DFT results

1. monoclinic dibarium magnesium disilicate, at T = 600 K: r²SCAN phonon frequency below which 50% of the heat is carried 54 cm-1, phonon frequency below which 90% of the heat is carried 462 cm-1
2. Ca3Mn2O14Si4 [C2/c], at T = 600 K: r2SCAN+U phonon frequency below which 50% of the heat is carried 89 cm-1, phonon frequency below which 90% of the heat is carried 518 cm-1